Simulation summary

At the HSE06 + SOC level, holes in Sc4GeTe4 [C2/m] shows a highest power factor normalised by the relaxation time at 300 K of 1.3 ×10¹⁰ W/(m K² s), a highest power factor normalised by the relaxation time at 600 K of 4.3 ×10¹⁰ W/(m K² s) and a highest power factor normalised by the relaxation time at 900 K of 8.2 ×10¹⁰ W/(m K² s).
According to r2SCAN + SOC, electrons in CdSnGeAsP [P1] (remark: The undoped crystal's own electrons and holes change the coefficient by 10 μV/K or more up to 10²⁰ per cm³ at 300 K, up to 10²⁰ at 600 K and up to 10²⁰ at 900 K, and the second set's often at heavier doping and lower temperature too. Those values hang on the overlap, and on giving electrons and holes the same relaxation time. r2SCAN can close a real gap. HSE06 gives these bands a gap of 0.04 eV) has a highest power factor normalised by the relaxation time at 300 K of 7.8 ×10¹⁰ W/(m K² s), a highest power factor normalised by the relaxation time at 600 K of 25 ×10¹⁰ W/(m K² s) and a highest power factor normalised by the relaxation time at 900 K of 44 ×10¹⁰ W/(m K² s).
According to r2SCAN + SOC, electrons as charge carriers in In2Te5 [#87] (remark: The undoped crystal's own electrons and holes change the coefficient by 10 μV/K or more up to 10¹⁸ per cm³ at 900 K, and the second set's often at heavier doping and lower temperature too. Those values hang on the gap, and on giving electrons and holes the same relaxation time. r2SCAN usually makes a gap too narrow. HSE06 gives these bands a gap of 1.45 eV) has a highest power factor normalised by the relaxation time at 300 K of 19 ×10¹⁰ W/(m K² s), a highest power factor normalised by the relaxation time at 600 K of 56 ×10¹⁰ W/(m K² s) and a highest power factor normalised by the relaxation time at 900 K of 81 ×10¹⁰ W/(m K² s).
According to HSE06 + SOC, holes in BiAsSe3 [#11] has a highest power factor normalised by the relaxation time at 300 K of 10 ×10¹⁰ W/(m K² s), a highest power factor normalised by the relaxation time at 600 K of 25 ×10¹⁰ W/(m K² s) and a highest power factor normalised by the relaxation time at 900 K of 37 ×10¹⁰ W/(m K² s).